Computed values

PBE0 predicts that scheelite ThGeO4 has a unit-cell volume of 304.6 Å³ and a number of formula units Z of 4.
r²SCAN+SOC predicts that Rh2Pd (space group I4/mmm) has a conventional cell volume (6 atoms) of 84.89 Å³ and a volume per atom of 14.15 Å³.
r²SCAN predicts that AlSiO3(OH) (space group P21/c) has a unit-cell volume (28 atoms) of 215.6 Å³.
PET-OMAD-S (machine-learned potential) gives Li2Ag5 (space group C2/m) a volume of the unit cell of 225.2 Å³ and a number of atoms in the cell of 14.
r²SCAN+U gives FeP3O9 (space group #19) a volume of the unit cell (Z = 4) of 610.5 Å³ and a volume per atom of 11.74 Å³.
r²SCAN gives Y5Fe2Ni intermetallic (space group #156) a volume of the conventional unit cell of 209.0 Å³, a number of atoms in the cell of 8 and a volume per atom of 26.12 Å³.
PET-OMAD-S (machine-learned potential) predicts that Nb3Ta3PtAl intermetallic (space group #146) has a unit cell volume (hexagonal axes) of 406.6 Å³, a number of formula units Z of 3 and a volume per atom of 16.94 Å³.
PBEsol gives Sc2Ru4ZnGa intermetallic (space group #123) a volume of the conventional unit cell of 116.0 Å³ and a number of formula units Z of 1.
LDA gives Li3Sb (lithium antimonide) (space group #221) a volume of the conventional unit cell (Z = 1) of 68.78 Å³.
PBEsol predicts that Mn4Fe3Ni intermetallic (space group #42) has a volume of the unit cell of 323.0 Å³, a number of formula units Z of 4 and a volume per atom of 10.09 Å³.
PBEsol predicts that Mg3WN4 (magnesium tungsten nitride) (space group #12) has a cell volume of 384.1 Å³ and a number of formula units Z of 4.
PBE predicts that Lu2Pb2O7 (lutetium lead oxide) (space group #227) has a cell volume V (Z = 8) of 1218 Å³.
PET-OMAD-S (machine-learned potential) predicts that zinc-blende InP has a volume of the conventional unit cell of 203.3 Å³ and a number of formula units Z of 4.
MACE-MPA-0 (machine-learned potential) predicts that La2TiAlS6 (space group P4/mmm) has a cell volume V of 207.9 Å³, a number of atoms in the cell of 10 and a volume per atom of 20.79 Å³.
r²SCAN+rVV10 predicts that C3Sb4 (space group #164) has a conventional cell volume (Z = 2) of 318.9 Å³.
PBE+U gives SrCr3O7 (strontium chromium oxide) (space group #59) a unit cell volume of 307.6 Å³ and a number of atoms in the cell of 22.